formula; space group; functional; remark; result; observed
K₃Pm₂TbTe₆; C2/m; r2SCAN+rVV10; 4f levels left out; "hull distance 1 meV per atom; calculated density 5.12 g/cm3; ΔE_f with SOC -1.656 eV per atom"; -
C₇H₁₀N₆O₈; C2/c; r2SCAN+rVV10; -; "hull distance 73 meV per atom; atomisation energy per atom 4.86 eV per atom; calculated density 1.88 g/cm3"; -
HgCd₂O₂Cl₂; C2/m; r2SCAN meta-GGA; -; "hull distance 0.0 meV per atom; atomisation energy per atom 2.67 eV per atom; calculated density 6.34 g/cm3; ΔE_f with SOC -1.116 eV per atom"; -
CsNdS4; P4/nbm; r2SCAN+rVV10; 4f levels left out; "hull distance 10 meV per atom; calculated density 4.22 g/cm3"; -
Sr2LaF7; P3m1; r2SCAN meta-GGA; -; "hull distance 46 meV per atom; atomisation energy per atom 5.67 eV per atom; calculated density 5.01 g/cm3"; -
Cu₂Sn₂Cl₇; C2/m; r2SCAN+rVV10; -; "hull distance 76 meV per atom; atomisation energy per atom 3.15 eV per atom; calculated density 3.55 g/cm3; ΔE_f with SOC -0.927 eV per atom"; -
In₃NpBr₇; Cm; r2SCAN+U; -; "hull distance 134 meV per atom; calculated density 4.78 g/cm3"; -
K₂NaMoO₄; I4̄; r2SCAN+U; -; "hull distance 32 meV per atom; calculated density 3.12 g/cm3"; -
Cs2GeSe3; C2/m; r2SCAN+rVV10; -; "hull distance 0.0 meV per atom; atomisation energy per atom 3.36 eV per atom; calculated density 4.31 g/cm3"; Cs2GeSe3 (monoclinic): density = 4.248 g/cm³ (calculated from X-ray cell)
C₁₃H₁₅FN₂O₃; P1̄; r2SCAN+rVV10; -; "hull distance 284 meV per atom; atomisation energy per atom 4.77 eV per atom; calculated density 1.49 g/cm3"; -
Ba₂LaAuO₆; Fm3̄m; r2SCAN meta-GGA; -; "hull distance 14 meV per atom; atomisation energy per atom 5.10 eV per atom; calculated density 7.37 g/cm3; ΔE_f with SOC -2.279 eV per atom"; -
CaMg2Ti2O7; Imm2; r2SCAN meta-GGA; -; "hull distance 67 meV per atom; atomisation energy per atom 6.11 eV per atom; calculated density 3.73 g/cm3"; -
K₂PuI₄Br₂; C2/m; r2SCAN+U; -; "hull distance 64 meV per atom; calculated density 4.34 g/cm3"; -
ordered KCuSe₀.₅S₀.₅; Amm2; r2SCAN+rVV10; -; "hull distance 27 meV per atom; atomisation energy per atom 3.46 eV per atom; calculated density 3.16 g/cm3"; -
Mn₁₅O₂₀Br₆; Fm3̄m; r2SCAN+U; -; "hull distance 0.0 meV per atom; calculated density 4.83 g/cm3"; -
YBi₇Ti₆O₂₄; P1; r2SCAN meta-GGA; -; "hull distance 1 meV per atom; atomisation energy per atom 5.53 eV per atom; calculated density 7.58 g/cm3; ΔE_f with SOC -2.380 eV per atom"; -
C₆H₁₅N₃O₇; C2/c; r2SCAN+rVV10; -; "hull distance 236 meV per atom; atomisation energy per atom 4.27 eV per atom; calculated density 1.62 g/cm3"; -
C14H17FO4; P-1; r2SCAN+rVV10; -; "hull distance 171 meV per atom; atomisation energy per atom 4.80 eV per atom; calculated density 1.48 g/cm3"; -
K₂CaTa₂O₇; I4/mmm; r2SCAN meta-GGA; -; "hull distance 9 meV per atom; atomisation energy per atom 6.27 eV per atom; calculated density 5.80 g/cm3; ΔE_f with SOC -2.969 eV per atom"; -
C₁₂H₁₄N₂O₃S; P1̄; r2SCAN+rVV10; -; "hull distance 225 meV per atom; atomisation energy per atom 4.78 eV per atom; calculated density 1.51 g/cm3"; -
CuAsP; P2₁/c; r2SCAN meta-GGA; -; "hull distance 23 meV per atom; atomisation energy per atom 3.46 eV per atom; calculated density 5.27 g/cm3"; -
Li₃Pa₂PuSe₆; C2/m; r2SCAN meta-GGA; -; "hull distance 26 meV per atom; atomisation energy per atom 4.59 eV per atom; calculated density 7.00 g/cm3; ΔE_f with SOC -1.583 eV per atom"; -
tavorite lithium manganese hydroxyphosphate; -; r2SCAN+U; -; "hull distance 0.0 meV per atom; calculated density 3.33 g/cm3"; -
RbHg2RuBr8; P-1; r2SCAN+rVV10; -; "hull distance 19 meV per atom; atomisation energy per atom 2.47 eV per atom; calculated density 5.59 g/cm3; ΔE_f with SOC -0.731 eV per atom"; -